Simulation summary

BaPbO3 (space group Imma); r2SCAN shifted to the HSE06 gap; refractive index at 589 nm (along a) 2.31; refractive index at 589 nm (along b) 2.35; refractive index at 589 nm (along c) 2.37
Na5TcO6 (space group C2/m); r2SCAN shifted to the HSE06 gap; refractive index at 589 nm (at 52° from c) 2.41; refractive index at 589 nm (along b) 2.43; refractive index at 589 nm (at 31° from a) 2.46
Ca3GeO4Cl2 (space group Pnma); r2SCAN shifted to the HSE06 gap; refractive index at 589 nm (along a) 1.76; refractive index at 589 nm (along b) 1.75; refractive index at 589 nm (along c) 1.76
Ce<sub>2</sub>TlCs<sub>3</sub>Te<sub>6</sub> (space group C2/m); r2SCAN+rVV10 shifted to the HSE06 gap; refractive index at 589 nm (along b) 2.56; refractive index at 589 nm (along a) 2.60; refractive index at 589 nm (perpendicular to the ab plane) 2.75
W<sub>3</sub>Se<sub>2</sub>S<sub>4</sub> (space group P3m1); r2SCAN+rVV10 shifted to the HSE06 gap; refractive index at 589 nm (across c) 4.58; refractive index at 589 nm (along c) 3.02
Am<sub>3</sub>GaO<sub>6</sub> (space group Cmc2<sub>1</sub>); r2SCAN shifted to the HSE06 gap; refractive index at 589 nm (along a) 2.41; refractive index at 589 nm (along b) 2.35; refractive index at 589 nm (along c) 2.38
C<sub>13</sub>H<sub>16</sub>ClN<sub>3</sub>O<sub>2</sub>S (space group P-1); r2SCAN+rVV10 shifted to the HSE06 gap; refractive index at 589 nm (at 41° from b) 1.72; refractive index at 589 nm (at 46° from a) 1.79; refractive index at 589 nm (at 16° from c) 1.96
CuYO<sub>3</sub> (space group Pbcm); r2SCAN shifted to the HSE06 gap; refractive index at 589 nm (along a) 2.30; refractive index at 589 nm (along b) 2.56; refractive index at 589 nm (along c) 2.92
Li2YbGeOS3 (space group Cm); r2SCAN shifted to the HSE06 gap; refractive index at 589 nm (at 12° from c) 2.32; refractive index at 589 nm (at 52° from a) 2.41; refractive index at 589 nm (along b) 2.49
BiNi<sub>2</sub>Sc<sub>2</sub>Sb (space group Pm); r2SCAN shifted to the HSE06 gap; refractive index at 589 nm (along a) 4.75; refractive index at 589 nm (along b) 4.77; refractive index at 589 nm (perpendicular to the ab plane) 4.77
C<sub>8</sub>H<sub>10</sub>Cl<sub>2</sub>N<sub>6</sub>Zn (space group C2/c); r2SCAN+rVV10 shifted to the HSE06 gap; refractive index at 589 nm (along b) 1.64; refractive index at 589 nm (at 17° from c) 1.81; refractive index at 589 nm (at 25° from a) 1.97
AlRbAs<sub>2</sub>O<sub>7</sub> (space group P-1); r2SCAN shifted to the HSE06 gap; refractive index at 589 nm (at 47° from b) 1.68; refractive index at 589 nm (at 36° from a) 1.69; refractive index at 589 nm (at 49° from c) 1.71